First-principles data

[r2SCAN with HSE06 band edges] crystalline WN on top of a-HfSiO4 (remark: a learned potential made the glass; doubtful): hole barrier = 4.215 eV
[r2SCAN+U+rVV10] K3Na8Fe(NO3)2(SO4)6·6H2O (R-3): bulk over shear modulus = 2.10, longitudinal sound speed = 4.89 km/s, transverse sound speed = 2.64 km/s, mean sound speed = 2.95 km/s, Debye temperature = 382 K, minimum lattice thermal conductivity = 1.1 W/(m K)
[r2SCAN+U] LaCrSbO6 (No. 9): free path beyond which half of the heat is carried at 300 K by the Boltzmann equation in r2SCAN+U = 21.7 nm, share of the heat-carrying phonons' scattering that is by four-phonon collisions at 300 K by the Boltzmann equation in r2SCAN+U = 4.9 %
[r2SCAN meta-GGA] YRh4In3 (No. 123): bulk modulus = 154 GPa
[r2SCAN+rVV10] C7H11N3O2S (No. 2): electrons per atom (filled shells, N 2p) = 2.9, band centre from the valence band top (filled shells, N 2p) = -5.37 eV, electrons per atom (filled shells, S 3p) = 4.3, band centre from the valence band top (filled shells, S 3p) = -2.15 eV
[r2SCAN+U+rVV10] RbHg2MnBr8 (P-1): calculated least direct gap = 0.61 eV, calculated band gap with spin-orbit coupling = 0.45 eV
[r2SCAN+U shifted to the HSE06 gap] CsCr(AsO4)2 (No. 12): refractive index at 589 nm (at 20° from a) = 1.52, refractive index at 589 nm (along b) = 1.82, refractive index at 589 nm (at 14° from c) = 2.70
[r2SCAN+rVV10] Nb2Mn3Al (P63/mmc): volume = 15 Å³ per atom
[r2SCAN+rVV10] KFeSe2 (No. 15): elastic constant (C11) = 31.9 GPa, elastic constant (C12) = 14.8 GPa, elastic constant (C13) = 14.6 GPa, elastic constant (C22) = 34.9 GPa, elastic constant (C23) = 8.3 GPa, elastic constant (C33) = 62.6 GPa
[r2SCAN meta-GGA] LaGaOS2 (No. 57): mean Bader basin volume (La) = 19.7 Å³, mean Bader basin volume (Ga) = 10.0 Å³, mean Bader basin volume (O) = 12.7 Å³, mean Bader basin volume (S) = 25.2 Å³
[r2SCAN meta-GGA] Ca4Au3Ge (Pmm2): electrons per atom (filled shells, Au 5d) = 9.8, band centre from the Fermi level (filled shells, Au 5d) = -4.73 eV, electrons per atom (filled shells, Ge 4s) = 1.8, band centre from the Fermi level (filled shells, Ge 4s) = -8.09 eV, electrons per atom (filled shells, Ge 4p) = 3.9, band centre from the Fermi level (filled shells, Ge 4p) = -1.73 eV
[MS2] BiGaO3 (No. 8): hole mass (harmonic mean over directions) = 1.076 m_e
[r2SCAN meta-GGA] double half-Heusler Ti2FeNiSb2: volume = 17 Å³ per atom
[r2SCAN+rVV10] BaAs2S4 (P1): density = 3.84 g/cm³, energy above competing phases = 69 meV/atom, cohesive energy = 3.78 eV/atom
[r2SCAN meta-GGA] Ca2HfTaP4 (No. 10): permittivity at 633 nm (ε1) = 2.7, permittivity at 633 nm (ε2) = 11
[r2SCAN meta-GGA] Y6ZrO12 (No. 148): hydrostatic bulk modulus = 159 GPa
[HSE06 hybrid DFT] C9H13ClN2O6 (P21): calculated least direct gap = 3.69 eV, calculated band gap with spin-orbit coupling = 3.69 eV
[r2SCAN meta-GGA] Na4TiO4 (No. 2): rms displacement at 298 K (O, a) = 0.103 Å, rms displacement at 298 K (O, b) = 0.103 Å, rms displacement at 298 K (O, c) = 0.104 Å
[r2SCAN+rVV10 with HSE06 band edges] monolayer Mo0.75W0.25S2 stacked on monolayer WTeS: electron barrier from the lower sheet into the upper = 0.275 eV
[r2SCAN meta-GGA] CsLiZnO2 (No. 156): mean lattice thermal conductivity at 300 K = 3.637 W/(m K), lattice thermal conductivity across the c axis at 300 K = 4.120 W/(m K), lattice thermal conductivity along the c axis at 300 K = 2.671 W/(m K), mean lattice thermal conductivity at 300 K with a single isotope of each element = 3.648 W/(m K)
[r2SCAN meta-GGA] Zr3Co (No. 63): colour CIELAB (L*) = 81, colour CIELAB (a*) = -2, colour CIELAB (b*) = 3, colour CIELAB (C*) = 4
[r2SCAN meta-GGA] Y5Pd2In4 (No. 55), single manganese impurity atom (remark: it replaces In; with a chemical potential of -1.03 eV for the replaced atom): heat of solution from its element = 0.29 eV
[the RPA on two polymorphs (on r2SCAN's orbitals)] rock-salt MgSe (No. 225): energy above the other structure by the RPA = -7 meV per atom
[r2SCAN+SOC] BiSF (Pnma): undoped conductivity over relaxation time (a, 900 K) = 0.00031 ×10¹⁸ per Ω m s, undoped conductivity over relaxation time (b, 900 K) = 0.00059 ×10¹⁸ per Ω m s, undoped conductivity over relaxation time (c, 900 K) = 0.00022 ×10¹⁸ per Ω m s
[r2SCAN meta-GGA] (001) Tb3Al2 surface (No. 136), terminated by Al over Tb: work function = 3.3 eV
[r2SCAN meta-GGA] YPd3Au3 (R-3): interband ε2 (0.5 eV) = 108, interband ε2 (0.75 eV) = 42, interband ε2 (1 eV) = 27, interband ε2 (1.25 eV) = 24, interband ε2 (1.5 eV) = 24, interband ε2 (2 eV) = 18
[HSE06, with r2SCAN's spin-orbit correction] LaGaTe2 (No. 166), light: 638, lifetime: 1, gap: HSE06, bands: semilocal: calculated band gap in the cell = 0.66 eV
[r2SCAN shifted to the HSE06 gap] scheelite-type YVO4: refractive index at long wavelengths = 2.16, electronic permittivity = 4.65, refractive index at 589 nm = 2.22, birefringence at long wavelengths = 0.112, birefringence at 589 nm = 0.125, Abbe number = 25 [observed: YVO4 (tetragonal, I41/amd): refractive index = 2.1 (single crystal, average index), size of the birefringence = 0.23 (single crystal, at 589 nm)]
[r2SCAN+SOC] LiBiP2O7 (No. 4): valence spin splitting = 6 meV, conduction spin splitting = 130 meV
[r2SCAN+rVV10 with HSE06 band edges] InGaP2 (100) [zincblende (110)]/InP (110) (remark: not checked against measurements): valence offset (film less substrate) = 0.00 eV, conduction offset (film less substrate) = 0.40 eV
[r2SCAN meta-GGA] Ba2Pt6GaAs (No. 166): field gradient Vzz (Ba) = -7.15 ×10²¹ V/m², field gradient's asymmetry (Ba) = 0.00, quadrupole coupling size (Ba) = 40.8 MHz, highest NQR line (Ba) = 20.4 MHz, field gradient Vzz (Ga) = -11.3 ×10²¹ V/m², field gradient's asymmetry (Ga) = 0.00
[HSE06 hybrid DFT] Cs2SrH2Cl2 (No. 139): calculated band gap = 4.7 eV